| compound | symmetry | method | unit cell volume (Z = 2) [Å³] |
|---|---|---|---|
| MnCoZn2 | I4/mmm | r2SCAN | 102.1 |